First-principles data

We ran r²SCAN on KLiZnGeP₄ (I4̄, #82) and found that its total spin moment per formula unit is 0.00 μB.

When MnPdGe₂ (P2₁/m, #11) is calculated with r²SCAN, the net magnetic moment is 0.00 μB per formula unit.

We ran r2SCAN+U+rVV10 on AgMnBr6 (C2/m) and found that its M_tot per f.u. is 3.90 μB.

When MgNiO₂ (Pmmm, #47) is calculated with r2SCAN+SOC, the total spin moment is 0.00 μB per formula unit.